First-principles data

manganese(II) tellurite (MnTeO₃) [#14] / mTASK (remark: not the ground state) / net magnetic moment 5.0 μB per formula unit
Ni₆SbTe₂ [#107] / DFT-r2SCAN / magnetic moment per formula unit 0.00 μB
HfInS₂ [#166] / DFT-r2SCAN / net moment 0.00 μB/formula unit
AuNa₂Ge [#194] / DFT-r2SCAN / net moment per formula unit 0.00 μB
MnSeO₃F [#14] / PBE+U (remark: another spin order may be lower) / magnetic moment per formula unit 4.00 μB
strontium nickel tungstate (Sr₂NiWO₆) [#87] / DFT-r2SCAN / magnetic moment per formula unit 0.00 μB
CoLi7 [I4/mmm] / optB86b-vdW (remark: another spin order may be lower) / magnetic moment 1.29 μB per formula unit
NiFeHfO5 [Pmmn] / r²SCAN+U / net magnetic moment 0.00 μB per formula unit
scacchite (manganous chloride) / r²SCAN+U+rVV10 / total magnetic moment per formula unit 0.00 μB
MnZn₂PI₃ [#59] / DFT-r2SCAN / magnetic moment 0.00 μB per formula unit
BaAl2Sb2O7 [R32] / DFT-HSE06 / net magnetic moment 0.00 μB per formula unit
MgVI4 [P2/m] / DFT-r2SCAN (remark: another spin order may be lower) / magnetic moment per formula unit 3.0 μB
Sc3NiSi3 [C2/m] / DFT-PBE / magnetic moment 0.00 μB per formula unit
Re₃WSe₂Te₆ [#156] / DFT (LDA) (remark: another spin order may be lower) / total magnetic moment 0.93 μB per formula unit
NpCsTe₂ [#166] / r²SCAN+rVV10 / magnetic moment 4.0 μB/formula unit
GdScIr4 [F-43m] / DFT-PBE / magnetic moment 7.01 μB/formula unit
CdPt₂HfAs₂ [#122] / DFT-r2SCAN / net magnetic moment 0.00 μB per formula unit
Hf3ReOsHg2 [Cmcm] / DFT-r2SCAN / total spin moment per formula unit 0.00 μB
Ba3NiSb2O9 [P63mc] / r²SCAN+U (remark: in its own antiferromagnetic order) / magnetic moment per formula unit 0.00 μB
dinickel orthosilicate spinel / TPSS / net moment 0.00 μB/formula unit
divanadium pentoxide (V₂O₅) [#9] / DFT-r2SCAN / net magnetic moment per f.u. 0.00 μ_B
Y₂Si [#63] / DFT-r2SCAN / net magnetisation 0.00 μB per formula unit
HgCu₂SiTeS₃ [#8] / DFT-HSE06 / total magnetic moment 0.00 μB/formula unit
Mn₂Li₂O₅ [#2] / r²SCAN+U (remark: the magnetic order is undecided) / total spin moment per formula unit 6.00 μB